We ran DFT (r2SCAN) on tetragonal B2BaRh2 in No. 139 and found that its volume of the unit cell is 175.0 Å³, its number of atoms in the cell is 10 and its volume per atom is 17.50 Å³. We ran DFT (r2SCAN) on trigonal Cd3S2Se4Sn3 in No. 164 and found that its unit cell volume (12 atoms) is 289.2 Å³ and its volume per atom is 24.10 Å³. We ran DFT (r2SCAN) on monoclinic N40PbSi29 in No. 6 and found that its unit cell volume is 742.7 Å³ and its number of atoms in the cell is 70. When Na4Ni3Sb2O10 in C2/m is calculated with r²SCAN+U, the cell volume (38 atoms) is 434.7 Å³. When hexagonal CsI3Mg in No. 194 is calculated with r²SCAN+rVV10, the unit cell volume (10 atoms) is 400.8 Å³. When monoclinic Mg2O8PtSn2 in No. 12 is calculated with hybrid DFT (HSE06), the unit cell volume is 313.6 Å³, the number of formula units Z is 2 and the volume per atom is 12.06 Å³. We ran r²SCAN+rVV10 on monoclinic NbSnTaTe6 in No. 8 and found that its unit cell volume (Z = 2) is 523.4 Å³ and its volume per atom is 29.08 Å³. When orthorhombic ordered Mg0.25Cd0.25Zn0.25Hg0.25Te in No. 25 is calculated with DFT (r2SCAN), the unit cell volume is 264.6 Å³, the number of atoms in the cell is 8 and the volume per atom is 33.07 Å³.